First-principles data

According to LDA, Cd3O8Zn5 (Amm2, no. 38) has a volume of the conventional unit cell of 410.3 Å³ and a number of formula units Z of 2.
At the rVV10 level, C16H16N2Se4 (P-1, no. 2) shows a unit-cell volume (Z = 1) of 422.5 Å³.
According to PET-OMat-S (machine-learned potential), ordered GeS0.5Te0.5 (Cm, no. 8) has a cell volume of 199.9 Å³ and a number of atoms in the cell of 8.
According to BEEF-vdW, alpha-tungsten monoboride has a unit-cell volume of 167.8 Å³, a number of formula units Z of 8 and a volume per atom of 10.49 Å³.
According to PET-OMat-S (machine-learned potential), ZrTiVO (Immm) has a volume of the conventional unit cell of 238.5 Å³ and a number of atoms in the cell of 16.
At the HSE06 level, CaSiN2 (I-42d) shows a volume of the conventional unit cell of 191.7 Å³ and a number of formula units Z of 4.
According to HSE06, CaCdMg2SeTe3 (C2/m, no. 12) has a volume of the conventional unit cell of 432.1 Å³ and a number of formula units Z of 2.
At the r2SCAN level, Cu4KSb2 (R-3m, no. 166) shows a conventional cell volume (hexagonal axes, Z = 3) of 433.4 Å³.
According to HSE06, PbS4Te2Zn5 (R3, no. 146) has a cell volume (hexagonal axes, Z = 3) of 898.6 Å³ and a volume per atom of 24.96 Å³.
At the PBEsol level, Ca2Mg4PdPt3 (Amm2) shows a cell volume V (20 atoms) of 405.3 Å³.
At the PBE level, TlAg (Pm-3m) shows a cell volume V (2 atoms) of 47.71 Å³.
According to HSE06, TaNbCr4C4N2 (Imm2) has a unit cell volume of 215.1 Å³ and a number of atoms in the cell of 24.
At the HSE06+D3 level, CaCd3ClHHg3O7 (P-3m1, no. 164) shows a cell volume V of 511.7 Å³, a number of formula units Z of 2 and a volume per atom of 15.99 Å³.
At the HSE06 level, CV2 (P-3m1, no. 164) shows a unit cell volume (3 atoms) of 31.46 Å³.
At the r2SCAN level, Na3CuFe4O8 (P1) shows a unit cell volume of 205.1 Å³ and a number of atoms in the cell of 16.
At the r2SCAN level, SbZnZr2 (P2_1/m, no. 11) shows a cell volume (8 atoms) of 165.8 Å³.
According to mBEEF, Al4Co3Rh (P4/mmm, no. 123) has a unit cell volume of 93.00 Å³ and a number of formula units Z of 1.
At the PBEsol level, TaMoAsP (Imm2) shows a unit cell volume (8 atoms) of 124.6 Å³ and a volume per atom of 15.58 Å³.
According to r2SCAN, AuGdPt (Pnma, no. 62) has a conventional cell volume of 250.2 Å³ and a number of atoms in the cell of 12.
At the r²SCAN+rVV10 level, BrI3Pb3S (P2_1/m, no. 11) shows a unit cell volume (Z = 2) of 557.0 Å³ and a volume per atom of 34.81 Å³.
According to PBEsol, Bi3OZr5 (P6_3/mcm, no. 193) has a volume of the conventional unit cell (18 atoms) of 364.3 Å³.
According to r2SCAN, I2La2Sn (P-3m1, no. 164) has a volume of the conventional unit cell (5 atoms) of 210.6 Å³.
At the r2SCAN level, N2OSSb2Th4 (C222, no. 21) shows a unit cell volume (Z = 2) of 458.6 Å³.
According to r2SCAN, orthorhombic dimolybdenum carbide has a cell volume V of 148.9 Å³ and a number of atoms in the cell of 12.